DFT results

We ran r2SCAN on Pd7P2Te (I4/mmm) and found that its palladium 4d occupation number per atom is 9.2, its palladium 4d band centre (filled states only, Fermi level at zero) is -3.41 eV, its phosphorus 3p occupation number per atom is 3.5, its phosphorus 3p band centre (filled states only, Fermi level at zero) is -5.57 eV, its tellurium 5s occupation number per atom is 1.8 and its tellurium 5s band centre (filled states only, Fermi level at zero) is -12.11 eV. When Na5MoO5 (C2/m) is calculated with r2SCAN+U, the molybdenum 4d occupation number per atom is 3.6, the centroid of the occupied Mo 4d PDOS (E_VBM = 0) is -4.59 eV, the oxygen 2p occupation number per atom is 5.1 and the centroid of the occupied O 2p PDOS (E_VBM = 0) is -3.02 eV. When La4Sb2AsTe (P2/m, No. 10) is calculated with r2SCAN+rVV10, the lanthanum 5d occupation number per atom is 2.0, the lanthanum 4f occupation number per atom is 0.2, the lanthanum 4f band centre (filled states only, Fermi level at zero) is -1.95 eV, the antimony 5s occupation number per atom is 1.5, the antimony 5s band centre (filled states only, Fermi level at zero) is -9.03 eV and the antimony 5p occupation number per atom is 3.7. We ran r2SCAN on YPt4Ga6 intermetallic (P-6m2, No. 187) and found that its gallium 4p occupation number per atom is 2.1 and its gallium 4p band centre (filled states only, Fermi level at zero) is -4.23 eV. When Ti3CuLa2Ca2O12 (P4/mmm, No. 123) is calculated with r2SCAN+U, the titanium 3d occupation number per atom is 1.9, the centroid of the occupied Ti 3d PDOS (E_VBM = 0) is -4.61 eV, the oxygen 2p occupation number per atom is 5.0 and the centroid of the occupied O 2p PDOS (E_VBM = 0) is -3.56 eV. We ran r2SCAN+rVV10 on the cesium potassium tin chloride CsK2Sn2Cl7 (Imm2, No. 44) and found that its tin 5p occupation number per atom is 1.4, its chlorine 3p occupation number per atom is 5.6 and its centroid of the occupied Cl 3p PDOS (E_VBM = 0) is -2.80 eV. We ran r2SCAN on In3Ga3Bi intermetallic (R-3, No. 148) and found that its gallium 4p occupation number per atom is 1.9, its gallium 4p band centre (filled states only, Fermi level at zero) is -3.83 eV, its bismuth 6s occupation number per atom is 1.8, its bismuth 6s band centre (filled states only, Fermi level at zero) is -10.70 eV, its bismuth 6p occupation number per atom is 3.0 and its bismuth 6p band centre (filled states only, Fermi level at zero) is -2.93 eV. When Sr4Cu (Pm-3m) is calculated with r2SCAN, the copper 3d occupation number per atom is 9.9 and the copper 3d band centre (filled states only, Fermi level at zero) is -3.10 eV. We ran r2SCAN on Y3MnAlS7 (P63) and found that its yttrium 4d occupation number per atom is 1.7, its manganese 3d occupation number per atom is 5.3, its centroid of the occupied Mn 3d PDOS (E_VBM = 0) is -2.72 eV, its aluminum 3p occupation number per atom is 1.6, its sulfur 3p occupation number per atom is 4.8 and its centroid of the occupied S 3p PDOS (E_VBM = 0) is -2.87 eV. We ran r2SCAN on HfZnAl intermetallic (P-6m2, No. 187) and found that its hafnium 5d occupation number per atom is 3.5, its hafnium 5d band centre (filled states only, Fermi level at zero) is -2.24 eV, its zinc 3d occupation number per atom is 9.9, its zinc 3d band centre (filled states only, Fermi level at zero) is -7.71 eV, its aluminum 3p occupation number per atom is 2.7 and its aluminum 3p band centre (filled states only, Fermi level at zero) is -3.29 eV. We ran r2SCAN on the yttrium silver carbide Y2AgC (R-3m, No. 166) and found that its yttrium 4d occupation number per atom is 1.9, its silver 4d occupation number per atom is 9.8, its silver 4d band centre (filled states only, Fermi level at zero) is -5.08 eV, its carbon 2p occupation number per atom is 3.4 and its carbon 2p band centre (filled states only, Fermi level at zero) is -1.89 eV. When the thallium manganese zirconium sulfide TlMnZrS3 (Cmcm, No. 63) is calculated with r2SCAN, the thallium 6s occupation number per atom is 1.9, the thallium 6s band centre (filled states only, Fermi level at zero) is -5.86 eV, the thallium 6p occupation number per atom is 0.9, the manganese 3d occupation number per atom is 5.5, the manganese 3d band centre (filled states only, Fermi level at zero) is -3.39 eV and the zirconium 4d occupation number per atom is 2.8.